Calculations on BaFeO₃ (barium iron oxide) in Pm3̄m, No. 221 with BEEF-vdW yield a total magnetic moment per formula unit of 3.60 μ_B.
With r²SCAN, we obtain for TbCrSi (terbium chromium silicide) in P6̄2m, No. 189 (remark: 4f moments left out) a total magnetic moment of 0.00 μB/formula unit.
With r2SCAN+rVV10, we obtain for ThRh intermetallic in Pm3̄m, No. 221 a net magnetic moment of 0.00 μB/formula unit.
With PBEsol, we obtain for Ba₂TaRuO₆ (barium tantalum ruthenium oxide) in P4/mmm, No. 123 (remark: another spin order may be lower) a net magnetic moment of 0.74 μB per formula unit.
Calculations on Mg₂Co₅BeB₂ (magnesium cobalt beryllium boride) in P4/mbm, No. 127 with r²SCAN (remark: the magnetic order is undecided) yield a magnetic moment of 0.88 μB/formula unit.
Calculations on Rh₃CoGa₄ intermetallic in P4/mmm, No. 123 with PBEsol yield a magnetic moment per formula unit of 0.42 μB.
Calculations on calcium metagermanate wollastonite in P1̄, No. 2 with r2SCANh yield a magnetic moment of 0.00 μB per formula unit.
With r²SCAN, we obtain for Pd3Au2Hg2Cd4 in I4/mmm a net magnetic moment of 0.00 μB per formula unit.
With r2SCAN+U, we obtain for BaMn2O(PO4)2 in C2 (remark: the magnetic order is undecided) a total spin moment of 8.00 μB/formula unit.
Calculations on LuBi(PO₄)₂ in I4̄m2, No. 119 with r2SCAN+rVV10 yield a magnetic moment per formula unit of 0.00 μB.
Calculations on MgPdO₃ (magnesium palladium oxide) in R3c, No. 161 with r2SCAN+rVV10 yield a total magnetic moment of 0.00 μB/formula unit.
With PBE, we obtain for Ti₇O₉ (titanium oxide) in P6̄, No. 174 a magnetic moment per formula unit of 0.00 μB.
With r2SCAN+U, we obtain for K3Mn(AsO4)2 in C2/m a total spin moment per formula unit of 0.00 μB.
With HSE06, we obtain for Al₈V₇O₂₄(PO₄) in P1, No. 1 (remark: the magnetic order is undecided) a total spin moment of 8.00 μB per formula unit.
With optB86b-vdW, we obtain for HfTiTe (hafnium titanium telluride) in P4/nmm, No. 129 a net magnetic moment of 0.00 μB/formula unit.
With SCAN+rVV10, we obtain for MgVI₄ (magnesium vanadium iodide) in R3̄m, No. 166 a net magnetic moment of 3.0 μB per formula unit.
Calculations on Ba₂HF₃ in Pn3̄m, No. 224 with r²SCAN yield a magnetic moment per formula unit of 0.00 μB.
Calculations on KAgSc2V4O14 in P2 with HSE06 yield a magnetic moment of 0.00 μB per formula unit.
With r²SCAN, we obtain for η-Ta₂N₃ a net magnetic moment of 0.00 μB per formula unit.
Calculations on bixbyite-type chromia with HSE06 yield a net magnetic moment of 0.8 μB per formula unit.
With r²SCAN, we obtain for MnFe₄CoRh₂ intermetallic in P4mm, No. 99 a total magnetic moment of 19.08 μB per formula unit.
Calculations on Mg₂ReTcO₆ (magnesium rhenium technetium oxide) in R3, No. 146 with r²SCAN yield a total spin moment per formula unit of 0.00 μB.
Calculations on Ga₂IrO₅ (gallium iridium oxide) in C2/m, No. 12 with r²SCAN yield a magnetic moment of 0.00 μB/formula unit.
With r²SCAN, we obtain for 1T-titanium ditelluride in P3̄m1, No. 164 a total magnetic moment per formula unit of 0.00 μB.
With PBE+U, we obtain for CoNiF₄ (cobalt nickel fluoride) in I4/mcm, No. 140 a total spin moment of 0.00 μB per formula unit.
Calculations on TiP in P63/mmc with PBEsol yield a magnetic moment per formula unit of 0.00 μB.
Calculations on EuS (europium sulfide) in Fm3̄m, No. 225 with PBE yield a net moment per formula unit of 7.00 μB.
With r²SCAN, we obtain for Cs₄Rb₂Np₂O₉ (cesium rubidium neptunium oxide) in R3̄m, No. 166 a total magnetic moment per formula unit of 0.00 μB.
With r2SCAN+rVV10, we obtain for Ga8Bi3Sb5 in P-4 a total spin moment per formula unit of 0.00 μB.
Calculations on Ti₂Os₃Sb₂ (titanium osmium antimonide) in R3m, No. 160 with r²SCAN yield a net magnetic moment of 0.00 μB/formula unit.
With PBEsol, we obtain for ZrCd in Cmcm a net moment per formula unit of 0.00 μB.
Calculations on Ag₂MnGeS₄ in I4̄, No. 82 with HISS yield a net magnetic moment of 0.00 μB per formula unit.